Calculated properties

| Formula | Theory | Valence offset (film less substrate) [eV] | Conduction offset (film less substrate) [eV] |
|---|---|---|---|
| P-3m1 Ba5Nb4O15(0001) on P-3m1 La2O3(0001) | r2SCAN+rVV10 with HSE06 band edges | -1.03 | -2.20 |
| orthorhombic Zn₂PN₃(100)/orthorhombic Mg₂PN₃(100) | r2SCAN+rVV10 with HSE06 band edges | 0.365 | -0.572 |
| rhombohedral BiFeO₃(112̄0)/cubic LiZnP(110) | r2SCAN+rVV10 with HSE06 band edges | -2.17 | -0.65 |
| orthorhombic YCuS₂(001)/tetragonal BaS₃(101) | r2SCAN+rVV10 with HSE06 band edges | -0.69 | -0.49 |
| tetragonal SeO₂(100)/SiO₂(101) [P4₁2₁2] | r2SCAN+rVV10 with HSE06 band edges | 1.38 | -1.16 |
| hexagonal BN(0001)/rhombohedral Ca₂PI(0001) | r2SCAN+rVV10 with HSE06 band edges | -1.18 | 2.01 |
| tetragonal AlInAs₂(112) [zincblende (110)]/cubic ZnGa₂O₄(110) | r2SCAN+rVV10 with HSE06 band edges | 3.05 | 0.03 |
| tetragonal MgSb₂O₆(001)/cubic BaSnO₃(100), lattice match 2 | r2SCAN+rVV10 with HSE06 band edges | -0.219 | 0.469 |